Calculated properties

formula, symmetry, system, functional, remark, result
YPt3B, P4mm, -, r²SCAN, -, 4d orbital population per Y atom (occupied states) 1.9; barycentre of the filled part of the Y 4d band referenced to the Fermi energy -3.68 eV; 5d orbital population per Pt atom (occupied states) 8.9; barycentre of the filled part of the Pt 5d band referenced to the Fermi energy -3.85 eV; 2p orbital population per B atom (occupied states) 2.6; barycentre of the filled part of the B 2p band referenced to the Fermi energy -4.79 eV
RbZn2(HPO4)(PO4), P-1, "vanadium on the Zn site, site 2i at 0.31 0.39 0.89, in the growth that favours it most", r²SCAN with HSE06 band edges, -, defect formation energy at mid-gap 1.10 eV
SBr3Cl, Pmn2_1, -, r²SCAN+rVV10, -, E above hull 16 meV atom⁻¹; crystal binding energy relative to isolated atoms 1.87 eV atom⁻¹; calculated density 3.22 g/cm^3
PtICl, P-1, (110)-oriented surface, r²SCAN+rVV10, -, surface energy σ 0.2 J/m2
Sr4Cr3O10, I4/mmm, "S substituting for O (site 4 of 4), 5% S", PBEsol, not the ground state, DOS within ~0.4 eV of E_F 0.437 states/eV per atom; spin polarization around the Fermi energy 88.20 %; net spin magnetic moment per cell 11.8 μ_B; max. atomic spin moment m_s 1.692 μ_B
MgCd2Se3, Cc, -, DD-RSH-CAM with spin-orbit coupling, -, computed DD-RSH-CAM E_g(min. direct) − E_g(fundamental) 0.00 eV
ErPdIn, P-62m, -, r²SCAN, -, "perceptual lightness L* 75; CIELAB b* (+ yellow, − blue) -2; CIELAB chroma 2"
Ta2Mo2O11, R-3m, n-type conduction, r²SCAN with spin–orbit coupling, -, Seebeck coefficient S at T = 900 K and doping concentration 1e+18 cm⁻³ -641 uV/K; Seebeck coefficient S at T = 900 K and doping concentration 1e+19 cm⁻³ -444 uV/K; Seebeck coefficient S at T = 900 K and doping concentration 1e+20 cm⁻³ -255 uV/K; Seebeck coefficient S at T = 900 K and doping concentration 1e+21 cm⁻³ -119 uV/K